Calculated properties

According to r2SCAN+rVV10, C18H30CdN4O6S2 (P-1, No. 2) has an electron effective mass m* of 41.00 m_0.